DFT results

Q: What does r2SCAN give for CuAl2Se3Br2 [P-3m1] (element: Se)?
A: The avg. screening shift (Se 3d5/2) is 0.68 eV.